r²SCAN gives hexagonal O₁₁SrTa₄ [P6₃22] a Vzz at the Sr nucleus of -1.09 ×10²¹ V/m², an electric field gradient asymmetry η at the strontium nucleus of 0.00, a Sr quadrupolar coupling constant CQ (absolute value) of 8.04 MHz and a position of the highest-frequency peak in the strontium NQR spectrum of 1.34 MHz. r2SCAN+rVV10 gives AgAl2Te3I [Cm] a Vzz at the Ag nucleus of -4.97 ×10²¹ V/m², an electric field gradient asymmetry η at the silver nucleus of 0.37, a Vzz at the I nucleus of 42.7 ×10²¹ V/m², an electric field gradient asymmetry η at the iodine nucleus of 0.70, an I quadrupolar coupling constant CQ (absolute value) of 710 MHz and a position of the highest-frequency peak in the iodine NQR spectrum of 197 MHz. r²SCAN gives Zr2TiNi4Sb4 [Pm] a Vzz at the Ti nucleus of -2.34 ×10²¹ V/m², an electric field gradient asymmetry η at the titanium nucleus of 0.56, a Ti quadrupolar coupling constant CQ (absolute value) of 14.0 MHz and a position of the highest-frequency peak in the titanium NQR spectrum of 2.90 MHz. r2SCAN+rVV10 gives monoclinic C₂MnN₂S₂ [C2/m] a Vzz at the N nucleus of -3.11 ×10²¹ V/m², an electric field gradient asymmetry η at the nitrogen nucleus of 0.07, a N quadrupolar coupling constant CQ (absolute value) of 1.54 MHz, a position of the highest-frequency peak in the nitrogen NQR spectrum of 1.18 MHz, a Vzz at the S nucleus of 20.4 ×10²¹ V/m² and an electric field gradient asymmetry η at the sulfur nucleus of 0.03. r²SCAN gives monoclinic Sn₂ZnZr₈ [C2/m] a Vzz at the Zn nucleus of -0.92 ×10²¹ V/m², an electric field gradient asymmetry η at the zinc nucleus of 0.69, a Zn quadrupolar coupling constant CQ (absolute value) of 2.72 MHz, a position of the highest-frequency peak in the zinc NQR spectrum of 0.759 MHz, a Vzz at the Sn nucleus of 7.50 ×10²¹ V/m² and an electric field gradient asymmetry η at the tin nucleus of 0.20. r²SCAN gives ScNi5Al2 [I4/mmm] a Vzz at the Sc nucleus of -0.33 ×10²¹ V/m², an electric field gradient asymmetry η at the scandium nucleus of 0.00, a Sc quadrupolar coupling constant CQ (absolute value) of 1.76 MHz, a position of the highest-frequency peak in the scandium NQR spectrum of 0.377 MHz, a Vzz at the Al nucleus of -0.35 ×10²¹ V/m² and an electric field gradient asymmetry η at the aluminum nucleus of 0.00. r²SCAN gives orthorhombic Ga₂MgPd [Cmcm] a Vzz at the Mg nucleus of 1.93 ×10²¹ V/m², an electric field gradient asymmetry η at the magnesium nucleus of 0.94, a Mg quadrupolar coupling constant CQ (absolute value) of 9.30 MHz, a position of the highest-frequency peak in the magnesium NQR spectrum of 2.48 MHz, a Vzz at the Pd nucleus of 3.14 ×10²¹ V/m² and an electric field gradient asymmetry η at the palladium nucleus of 0.09. r²SCAN gives monoclinic Ag₂Ca₂IrO₆ [C2/m] a Vzz at the Ag nucleus of -21.4 ×10²¹ V/m², a Vzz at the Ca nucleus of 2.79 ×10²¹ V/m², an electric field gradient asymmetry η at the calcium nucleus of 0.06, a Ca quadrupolar coupling constant CQ (absolute value) of 2.75 MHz and a position of the highest-frequency peak in the calcium NQR spectrum of 0.590 MHz. r²SCAN gives monoclinic Ca₃Ge₄In₂ [C2/m] a Vzz at the In nucleus of 8.86 ×10²¹ V/m², an electric field gradient asymmetry η at the indium nucleus of 0.48, an In quadrupolar coupling constant CQ (absolute value) of 165 MHz and a position of the highest-frequency peak in the indium NQR spectrum of 27.1 MHz. r2SCAN+rVV10 gives trigonal Br₆PbSnTl [P3̄1c] a Vzz at the Tl nucleus of 1.49 ×10²¹ V/m², an electric field gradient asymmetry η at the thallium nucleus of 0.34, a Vzz at the Pb nucleus of 3.77 ×10²¹ V/m², an electric field gradient asymmetry η at the lead nucleus of 0.01, a Vzz at the Sn nucleus of -0.184 ×10²¹ V/m² and an electric field gradient asymmetry η at the tin nucleus of 0.06. r²SCAN gives hexagonal FeSb₂Sc₃Zr₃ [P6̄2m] a Vzz at the Sc nucleus of -2.84 ×10²¹ V/m², an electric field gradient asymmetry η at the scandium nucleus of 0.45, a Sc quadrupolar coupling constant CQ (absolute value) of 15.1 MHz, a position of the highest-frequency peak in the scandium NQR spectrum of 3.17 MHz, a Vzz at the Zr nucleus of 2.94 ×10²¹ V/m² and an electric field gradient asymmetry η at the zirconium nucleus of 0.04. r²SCAN predicts that NpRh3Zn2 [P-3m1] has a Vzz at the Zn nucleus of 0.18 ×10²¹ V/m², an electric field gradient asymmetry η at the zinc nucleus of 0.00, a Zn quadrupolar coupling constant CQ (absolute value) of 0.533 MHz and a position of the highest-frequency peak in the zinc NQR spectrum of 0.160 MHz. r2SCAN+rVV10 gives BaAcO2Br [I4mm] a Vzz at the O nucleus of -1.00 ×10²¹ V/m², an electric field gradient asymmetry η at the oxygen nucleus of 0.77, an O quadrupolar coupling constant CQ (absolute value) of 0.618 MHz, a position of the highest-frequency peak in the oxygen NQR spectrum of 0.170 MHz, a Vzz at the Br nucleus of -4.18 ×10²¹ V/m² and an electric field gradient asymmetry η at the bromine nucleus of 0.00. r²SCAN predicts that tetragonal BCaCo₂Ga₂ [P4/mmm] has a Vzz at the Ca nucleus of -1.68 ×10²¹ V/m², an electric field gradient asymmetry η at the calcium nucleus of 0.00, a Ca quadrupolar coupling constant CQ (absolute value) of 1.66 MHz, a position of the highest-frequency peak in the calcium NQR spectrum of 0.355 MHz, a Vzz at the Co nucleus of 3.89 ×10²¹ V/m² and an electric field gradient asymmetry η at the cobalt nucleus of 0.43. r2SCAN+rVV10 gives GdCI [C2/m] a Vzz at the I nucleus of 6.93 ×10²¹ V/m², an electric field gradient asymmetry η at the iodine nucleus of 0.24, an I quadrupolar coupling constant CQ (absolute value) of 115 MHz and a position of the highest-frequency peak in the iodine NQR spectrum of 34.2 MHz. r²SCAN gives tetragonal Ag₃Au₄Ba₂In [P4̄m2] a Vzz at the Ba nucleus of -2.26 ×10²¹ V/m², an electric field gradient asymmetry η at the barium nucleus of 0.45, a Ba quadrupolar coupling constant CQ (absolute value) of 12.9 MHz, a position of the highest-frequency peak in the barium NQR spectrum of 6.65 MHz, a Vzz at the In nucleus of -3.80 ×10²¹ V/m² and an electric field gradient asymmetry η at the indium nucleus of 0.00.